crystal, space group, theory, remark, result
CsCl-type MgLa, -, r2SCAN meta-GGA, -, total magnetic moment 0.00 μB per formula unit
rhombohedral SiB6, #166, r2SCAN meta-GGA, -, total spin moment 0.59 μB/formula unit
hexagonal GaCr2TiC2, #194, r2SCAN meta-GGA, -, net moment per formula unit 0.00 μB
hexagonal GaNi2Y, #194, r2SCAN meta-GGA, -, net magnetic moment 0.00 μB/formula unit
orthorhombic CuTe, #63, r2SCAN+rVV10, -, total magnetic moment per formula unit 0.00 μB
tetragonal TiZnNa2S4, #82, r2SCAN meta-GGA, -, total spin moment 0.00 μB/formula unit
DyCo2Ge2, I4/mmm, DFT (PBE), 4f moments left out, magnetic moment 0.00 μB/formula unit
monoclinic Pd4Co3, #12, r2SCAN meta-GGA, -, net moment 7.47 μB/formula unit
monoclinic Ru2PbLiO8, #12, r2SCAN meta-GGA, -, net magnetic moment 3.0 μB/formula unit
orthorhombic NiIrMnTa, #47, WC, another spin order may be lower, net magnetic moment 1.75 μB/formula unit
cubic MoNaF6, #225, optB88-vdW, -, magnetic moment 1.00 μB/formula unit
orthorhombic SiS2, #72, HSE06+D3, -, total magnetization per formula unit 0.00 Bohr magnetons
MgCu2-type Fe2Zr, -, WC, -, total spin moment 3.12 μB/formula unit
Mo4Co3Ni3, P3m1, DFT (PBEsol), another spin order may be lower, magnetic moment 4.91 μB/formula unit
Ru5Os3PdPt, R-3m, HSE06+D3, -, magnetic moment per formula unit 0.82 μB
tetragonal Pd8Mn, #139, DFT (PBEsol), -, magnetic moment per formula unit 5.19 μB